* Rb3AlAs2 in Ibam, orthorhombic: r²SCAN+rVV10 me*[100] 0.16 mₑ, electron effective mass me* along the b direction 0.21 mₑ, effective electron mass in the c direction 0.22 mₑ